Crystal	Symmetry	Theory	Result
BiInSb2Te6	Cm	r2SCAN+D3(BJ)	conventional cell volume 660.4 Å³; number of atoms in the cell 20; volume per atom 33.02 Å³
ZrGeO4	Cmmm	SG4	conventional cell volume (12 atoms) 133.4 Å³
UNi2	Cmcm	HSE06	conventional cell volume 178.3 Å³; number of atoms in the cell 12; volume per atom 14.86 Å³
skutterudite PrRu4P12	-	SCAN	conventional cell volume 520.9 Å³; number of formula units Z 2; volume per atom 15.32 Å³
CsKS	F-43m	PBEsol	conventional cell volume 458.9 Å³; number of atoms in the cell 12
IrPtSn4	P4/mmm	HSE06	conventional cell volume 130.7 Å³; number of atoms in the cell 6
ordered Rb1.5KLi0.5P	R-3m	PET-OMat-S+D3(BJ) (machine-learned potential)	conventional cell volume (hexagonal axes) 742.6 Å³; number of atoms in the cell 24
SrRhSi3	I4mm	r2SCAN	conventional cell volume (Z = 2) 181.1 Å³
scheelite-type CaMoO4	I4_1/a	LDA	conventional cell volume 291.3 Å³; number of formula units Z 4
CoNiO2	R-3m	PBEsol	conventional cell volume (hexagonal axes) 105.5 Å³; number of formula units Z 3
MnCo2AgN	P4/mmm	r2SCAN+rVV10	conventional cell volume 57.59 Å³; number of atoms in the cell 5
Mn5Ge3Br16	Cm	r2SCAN+U+rVV10	conventional cell volume 1334 Å³; number of atoms in the cell 48
Mn2FeSbO6	R3	r2SCAN+U	conventional cell volume (hexagonal axes, 30 atoms) 342.0 Å³
Ti2NbIr2Ni	Pmma	PBE	conventional cell volume 179.2 Å³; number of formula units Z 2
SnTe2	P21/m	r2SCAN+rVV10	conventional cell volume (6 atoms) 193.4 Å³
hexagonal LiO	P6_3/mmc	PET-OMAD-S (machine-learned potential)	conventional cell volume 63.83 Å³; number of atoms in the cell 8
Cd2HgS2Se	Cmc2_1	MACE-MPA-0 (machine-learned potential)	conventional cell volume 667.3 Å³; number of atoms in the cell 24
Mg3Ag2Ga2	Immm	r2SCAN	conventional cell volume 257.3 Å³; number of atoms in the cell 14
Cs3Hg13	Fm-3m	r2SCAN	conventional cell volume (64 atoms) 2546 Å³
ScRhFeCd	I-4m2	PBEsol	conventional cell volume (8 atoms) 124.4 Å³
RbKZn2P2	P-3m1	PET-OMAD-S (machine-learned potential)	conventional cell volume (6 atoms) 147.5 Å³
Hf3GeO8	I-42m	r2SCAN	conventional cell volume 259.4 Å³; number of atoms in the cell 24
In4Ga3N7	R3m	PET-OMat-S (machine-learned potential)	conventional cell volume (hexagonal axes, 42 atoms) 597.6 Å³
PbCdSnS3	Imm2	r2SCAN	conventional cell volume 287.9 Å³; number of atoms in the cell 12; volume per atom 23.99 Å³